Simulation summary

[r²SCAN+rVV10] Br2 F4 Ge1 Rb2 [I4/mmm]: minimum germanium–fluorine bond distance d_min = 1.80 angstrom, minimum germanium–bromine bond distance d_min = 2.48 angstrom, minimum rubidium–fluorine bond distance d_min = 2.79 angstrom
[r²SCAN+rVV10] Ba1 Fr1 Sb1 [Pnma]: minimum barium–antimony bond distance d_min = 3.47 angstrom, minimum francium–antimony bond distance d_min = 3.97 angstrom
[DFT (r2SCAN)] Al1 Cu2 Se4 Zn1 [I-42m]: minimum aluminum–selenium bond distance d_min = 2.40 angstrom, minimum copper–selenium bond distance d_min = 2.40 angstrom, minimum zinc–selenium bond distance d_min = 2.45 angstrom
[DFT (r2SCAN)] Co3 P2 Pr1 [Pmmn]: minimum cobalt–phosphorus bond distance d_min = 2.15 angstrom, minimum praseodymium–phosphorus bond distance d_min = 2.88 angstrom
[DFT (r2SCAN)] Ag4 F10 Pa1 [I4/m]: minimum protactinium–fluorine bond distance d_min = 2.21 angstrom, minimum silver–fluorine bond distance d_min = 2.31 angstrom
[DFT (r2SCAN)] F8 Na3 Rb3 Zn1 [R-3m]: minimum zinc–fluorine bond distance d_min = 2.07 angstrom, minimum sodium–fluorine bond distance d_min = 2.33 angstrom, minimum rubidium–fluorine bond distance d_min = 2.74 angstrom
[DFT (r2SCAN)] La1 O4 P1 [Pnma]: minimum phosphorus–oxygen bond distance d_min = 1.53 angstrom, minimum lanthanum–oxygen bond distance d_min = 2.45 angstrom
[DFT (r2SCAN)] In1 Mg1 Sn2 [Cmcm]: minimum magnesium–indium bond distance d_min = 3.02 angstrom, minimum magnesium–tin bond distance d_min = 3.05 angstrom
[DFT (r2SCAN)] Fe1 Ni3 [Pnma]: minimum iron–nickel bond distance d_min = 2.42 angstrom, shortest Ni–Ni bond length = 2.46 angstrom
[r²SCAN+U+rVV10] Mg2CrBr6 [C2/m]: minimum chromium–bromine bond distance d_min = 2.56 angstrom, minimum magnesium–bromine bond distance d_min = 2.60 angstrom
[r²SCAN+rVV10] C16H14N2O4Zn [P-1]: minimum hydrogen–carbon bond distance d_min = 1.08 angstrom, minimum carbon–oxygen bond distance d_min = 1.26 angstrom, shortest C–C bond length = 1.33 angstrom, minimum nitrogen–carbon bond distance d_min = 1.34 angstrom, minimum zinc–oxygen bond distance d_min = 2.04 angstrom
[DFT (r2SCAN)] N1 Nd3 S3 [Pnma]: minimum neodymium–nitrogen bond distance d_min = 2.28 angstrom, minimum neodymium–sulfur bond distance d_min = 2.83 angstrom
[r²SCAN+rVV10] C7H5NO4 [P-1]: minimum hydrogen–oxygen bond distance d_min = 1.01 angstrom, minimum carbon–hydrogen bond distance d_min = 1.08 angstrom, minimum oxygen–nitrogen bond distance d_min = 1.22 angstrom, minimum carbon–oxygen bond distance d_min = 1.23 angstrom, shortest C–C bond length = 1.38 angstrom
[DFT (r2SCAN)] La8RuAu5 [I-4]: minimum lanthanum–ruthenium bond distance d_min = 2.77 angstrom, minimum lanthanum–gold bond distance d_min = 2.99 angstrom
[DFT (r2SCAN)] Ag2 Ca2 Sn3 [Cmcm]: minimum silver–tin bond distance d_min = 2.77 angstrom, minimum calcium–silver bond distance d_min = 3.31 angstrom, minimum calcium–tin bond distance d_min = 3.33 angstrom
[DFT (r2SCAN)] Al1 Cu6 Sr1 [Immm]: shortest Cu–Cu bond length = 2.40 angstrom, minimum copper–aluminum bond distance d_min = 2.44 angstrom, minimum strontium–copper bond distance d_min = 3.25 angstrom
[DFT (r2SCAN)] La1 O6 Sb1 Sn1 [P312]: minimum antimony–oxygen bond distance d_min = 1.99 angstrom, minimum tin–oxygen bond distance d_min = 2.07 angstrom, minimum lanthanum–oxygen bond distance d_min = 2.47 angstrom
[DFT (r2SCAN)] Na10 Sn12 Yb1 [I-43m]: shortest Sn–Sn bond length = 2.87 angstrom, minimum sodium–tin bond distance d_min = 3.22 angstrom, minimum ytterbium–tin bond distance d_min = 3.43 angstrom
[r²SCAN+rVV10] α-MoO3·H2O: minimum oxygen–hydrogen bond distance d_min = 0.97 angstrom, minimum molybdenum–oxygen bond distance d_min = 1.70 angstrom
[r²SCAN+U] F5 Fr2 Mn1 [P4/mmm]: minimum manganese–fluorine bond distance d_min = 1.87 angstrom, minimum francium–fluorine bond distance d_min = 3.19 angstrom
[r²SCAN+U+rVV10] Ag1 Br6 K1 Mn2 [C2/c]: minimum manganese–bromine bond distance d_min = 2.49 angstrom, minimum silver–bromine bond distance d_min = 2.60 angstrom, minimum potassium–bromine bond distance d_min = 3.16 angstrom
[r²SCAN+rVV10] Ba1 Mg1 Se4 Sr2 [Cmcm]: minimum magnesium–selenium bond distance d_min = 2.52 angstrom, minimum strontium–selenium bond distance d_min = 3.01 angstrom, minimum barium–selenium bond distance d_min = 3.36 angstrom
[DFT (r2SCAN)] Ga1 Pd3 Sn2 [Cmcm]: minimum palladium–gallium bond distance d_min = 2.55 angstrom, minimum palladium–tin bond distance d_min = 2.73 angstrom
[DFT (r2SCAN)] Co8 P5 Pr1 [Pmmn]: minimum cobalt–phosphorus bond distance d_min = 2.12 angstrom, minimum praseodymium–cobalt bond distance d_min = 3.05 angstrom